Calculated properties

Within r2SCAN+rVV10, Ho5Bi3 (Pnma) is found to have an energy above the convex hull of 0.0 meV atom⁻¹, a DOS at the Fermi level of 0.66 per eV per atom, a γ$_{bare}$ of 12.40 mJ/(mol K²), a density of 10.63 g/cm³, a non-4f contribution to the total magnetic moment of 0.19 μB per formula unit and an E$_{form}$ (SOC) of -0.825 eV/atom.
Y2Ni2Ga3 (C2/m) was studied in r2SCAN, where its energy above the convex hull equals 63 meV atom⁻¹, its crystal binding energy relative to isolated atoms equals 4.35 eV/atom, its DOS at the Fermi level equals 0.71 per eV per atom, its γ$_{bare}$ equals 11.76 mJ/(mol K²) and its density equals 6.84 g/cm³.